{"formula": "intermetallic Ca2PdCu", "sg": "Fm-3m", "xc": "DFT-r2SCAN", "cell volume V (Z = 4) [Å³]": 348.5}
{"formula": "copper zinc germanide (Cu6Zn5Ge)", "sg": "P2/m", "xc": "PET-OMat-S (machine-learned potential)", "volume of the unit cell (Z = 1) [Å³]": 158.0}